{"compound": "MnAg3F8", "space_group": "R-3", "method": "r2SCAN+U", "states at the Fermi level per eV per atom of its element (Ag 4d)": 1.03, "states at the Fermi level per eV per atom of its element (Mn 3d)": 0.21, "states at the Fermi level per eV per atom of its element (F 2p)": 0.16}
{"compound": "cubic perovskite BaMoO3", "space_group": "Pm-3m", "method": "r2SCAN", "Poisson's ratio (Hill average)": 0.277, "longitudinal speed of sound in a polycrystal [km/s]": 6.822, "transverse speed of sound in a polycrystal [km/s]": 3.788, "elastic Debye temperature [K]": 531.8}